Computed values

## monoclinic Cr2FeTlO8 in No. 12
r2SCAN results
cell volume: 371.3 Å³
number of formula units Z: 2